Computed values

1. PdRhMg4Ge2 [P-6m2, hexagonal]: SG4 unit cell volume (Z = 1) 138.5 Å³
2. Ag2LiSbSe4 [I-4, tetragonal]: SOGGA volume of the unit cell (16 atoms) 408.5 Å³